Calculated properties

Q: What does AMSET without the carriers' screening of phonons (r2SCAN's bands fitted to HSE06's, without spin-orbit coupling) give for trigonal LiRhSeS (P3m1) (temperature: 300, bands: hse06, carriers: holes, doping: 19)?
A: The hole mobility at room temperature (AMSET) is 45 cm²/Vs, the μ_h (AMSET, 300 K, second-best axis) is 51 cm²/Vs, the relative contribution of polar optical phonons to hole scattering in the pure crystal at room temperature is 82 %, the 1/τ_POP (holes, pure crystal, 300 K) is 31.7 per ps, the μ_p from AMSET at room temperature and 10¹⁹ holes/cm³ is 27 cm²/Vs and the hole conductivity σ_p from AMSET (10¹⁹ holes/cm³, 300 K) is 44 S/cm.